Q: What does r²SCAN+U give for Ba1 Br6 Rb1 U1 (#163)?
A: The total magnetic moment per atom is 0.33 μB per atom.

Q: What does r²SCANh give for In1 Sb1 Te3 (#160)?
A: The total magnetic moment per atom is 0.00 μB per atom.

Task: estimate the r²SCAN+rVV10 result for Ag1 Cl3 F1 K2 (#71).
Answer: total magnetic moment per atom 0.00 μB per atom

Task: estimate the r2SCAN meta-GGA result for Fe2 Rh1 Sc6 (#71).
Answer: total magnetic moment per atom 0.00 μB per atom